Crystal	Symmetry	Method	Remark	Result
intermetallic IrCuAl	F-43m, no. 216	rev-vdW-DF2	-	volume of the unit cell 184.3 Å³; number of atoms in the cell 12; volume per atom 15.35 Å³
calcium magnesium bismuth nitride CaMg3Bi2N6	P1, no. 1	DFT (PBEsol)	-	unit cell volume 183.2 Å³; number of atoms in the cell 12
NaAgCaSnS4	I-4, no. 82	DFT (r2SCAN)	-	volume of the conventional unit cell 432.6 Å³; number of formula units Z 2
Au2SiS3	C222, no. 21	r²SCAN+rVV10	-	volume of the unit cell 571.0 Å³; number of formula units Z 4
tetragonal LaBiOS2	-	vdW-DF3-opt2	-	cell volume 227.0 Å³; number of atoms in the cell 10; volume per atom 22.70 Å³
thorium oxide telluride	P4/nmm, no. 129	r²SCAN+rVV10	-	unit cell volume (Z = 2) 130.3 Å³
SnSi2O6	C2, no. 5	SevenNet-l3i5 (machine-learned potential)	-	conventional cell volume 265.8 Å³; number of atoms in the cell 18
strontium nickel rhodium oxide Sr2NiRhO6	P1, no. 1	DFT (r2SCAN)	-	volume of the conventional unit cell 118.5 Å³; number of atoms in the cell 10
intermetallic Ta5W2	R-3m, no. 166	DFT (r2SCAN)	-	cell volume V (hexagonal axes) 364.1 Å³; number of atoms in the cell 21
zinc beryllium telluride ZnBeTe2	Pmn21, no. 31	r²SCAN+rVV10	-	cell volume 201.0 Å³; number of formula units Z 2
Pb2ZrTiO6	P4/mmm	SevenNet-l3i5 (machine-learned potential)	-	cell volume (10 atoms) 138.0 Å³
W3ReS6Se2	P3m1	GFN1-xTB (tight binding)	doubtful: it relaxed to a cell whose proportions differ from the given one's by over 8%	unit cell volume (Z = 1) 210.6 Å³
B4NP2As	P3m1	PET-MAD-S 1.6 (machine-learned potential)	-	unit cell volume (Z = 1) 86.43 Å³
gold germanide Au2Ge	Fm-3m, no. 225	hybrid DFT (HSE06)	-	unit cell volume (12 atoms) 234.1 Å³
BeCN2	I-4m2, no. 119	DFT (r2SCAN)	-	volume of the unit cell (8 atoms) 75.81 Å³
corundum-type gallia	-	DFT (PBEsol)	-	cell volume V (hexagonal axes) 291.8 Å³; number of atoms in the cell 30
NiAs2S4	P21/m	r²SCAN+rVV10	-	cell volume 299.5 Å³; number of formula units Z 2
RbScTe4	P4/nbm	r²SCANh	-	volume of the unit cell 405.0 Å³; number of atoms in the cell 12
SnH7N3O3	P21/c, no. 14	DFT-LDA	-	unit cell volume 549.9 Å³; number of formula units Z 4
Ga2AlInAs3Sb	Cm, no. 8	DFT (PBEsol)	-	unit cell volume 406.6 Å³; number of formula units Z 2; volume per atom 25.41 Å³
intermetallic CuGa2	Fm-3m, no. 225	DFT (r2SCAN)	-	conventional cell volume (12 atoms) 190.1 Å³
L10 PtFe	P4/mmm, no. 123	LAK	not the ground state	volume of the conventional unit cell 29.02 Å³; number of formula units Z 1
TiGeSi	Imm2, no. 44	BEEF-vdW	-	unit cell volume (6 atoms) 91.22 Å³
ordered HgS0.5Se0.5	P3m1, no. 156	PET-MAD-S 1.6 (machine-learned potential)	-	conventional cell volume (4 atoms) 111.8 Å³
In6BAs7	R3m, no. 160	DFT (r2SCAN)	-	unit cell volume (hexagonal axes, 42 atoms) 1114 Å³
silver scandium indium telluride Ag2ScInTe4	I-4, no. 82	r²SCANh	-	cell volume V 545.1 Å³; number of atoms in the cell 16
ThCoSi2	Cmcm	DFT (r2SCAN)	-	unit cell volume (16 atoms) 274.9 Å³; volume per atom 17.18 Å³
BeTe	F-43m	PET-OMat-S (machine-learned potential)	-	unit cell volume 182.0 Å³; number of atoms in the cell 8
intermetallic Zr2Cu2Zn15	R-3m, no. 166	DFT (r2SCAN)	-	conventional cell volume (hexagonal axes) 821.4 Å³; number of atoms in the cell 57
TiMoSi	I41md	DFT (r2SCAN)	-	volume of the unit cell 194.1 Å³; number of atoms in the cell 12
LiTaN2	I41/amd	r²SCAN+rVV10	-	cell volume V 159.4 Å³; number of formula units Z 4
TiMoO2(PO4)2	P4/n, no. 85	r²SCAN+rVV10	-	unit cell volume 311.6 Å³; number of formula units Z 2